Calculations on ZrTi2O (Cmmm) with r²SCAN yield a cell volume of 118.5 Å³ and a number of formula units Z of 2.
With LAK, we obtain for Mo2Co (I4/mcm) a unit cell volume of 173.3 Å³ and a number of atoms in the cell of 12.
Calculations on CuLi₅O₄ (C2/m) with r²SCAN yield a unit-cell volume of 187.0 Å³ and a number of atoms in the cell of 20.
Calculations on Sn₂CuCo (P3̄m1) with LDA yield a cell volume V (4 atoms) of 66.75 Å³.
Calculations on WNbSe₄ (P6̄m2) with rev-vdW-DF2 yield a cell volume (Z = 1) of 127.4 Å³.
Calculations on AlScY₂O₆ (P4/mmm) with GGA-PBE yield a volume of the conventional unit cell (Z = 1) of 115.6 Å³.
With GGA-PBEsol, we obtain for Zn₅Er (P6/mmm) a volume of the conventional unit cell (Z = 1) of 98.29 Å³ and a volume per atom of 16.38 Å³.
Calculations on Dy5Se4 (R-3m) with r2SCAN+rVV10 yield a cell volume V (hexagonal axes, 27 atoms) of 666.1 Å³ and a volume per atom of 24.67 Å³.